Computed values

## Ta2Nb3Mo2 (R-3m, rhombohedral)
r2SCAN meta-GGA results
density of states at the Fermi level with spin-orbit coupling: 0.94 per eV per atom